DFT results

r2SCAN and HSE06 predicts that sodium silver fluoride (Na₂AgF₄) (#14) has an electronic dielectric constant of 2.27, a lattice contribution to the permittivity ε_latt of 3.16, a refractive index n of 1.51, a double refraction of 0.126, a normal-incidence reflectivity from ε∞ of 0.041 and an αe of 6.74 Å³ per formula unit.
PBEsol predicts that AgInSn (Pmc21) has an EPC constant λ of 0.717 and an electron mean free path at room temperature of 6.756 nm.
r²SCAN gives intermetallic ScAu₄ZnAl₂ (#166) a real permittivity ε′ at 633 nm of -9.8 and an ε2 at 633 nm of 15.
r²SCAN gives magnesium zirconium oxide (Mg₂ZrO₄) (#12) a bulk modulus K of 142 GPa.
r²SCAN predicts that intermetallic Mn₂WAl (#225) has a largest atomic magnetic moment of 3.23 μB, a saturation magnetic polarisation Js of 1.05 T, an abs(P(EF)) of 4 % and a min(E_non-FM) − EFM of 117 meV per magnetic atom.
r²SCAN gives the (102) surface of Rh2Te (I4/mmm) a workfunction of 4.68 eV.
r2SCAN+U+rVV10 gives (VO)2F4·3H2O (C2/c) a first-neighbor distance r(O–H) of 0.98 Å, a first-neighbor distance r(V–O) of 1.59 Å, a first-neighbor distance r(H–F) of 1.72 Å and a first-neighbor distance r(V–F) of 1.93 Å.
r²SCAN gives strontium gallium germanide (Sr₂Ga₇Ge) (#115) a magnetic moment per atom of 0.00 μB/atom.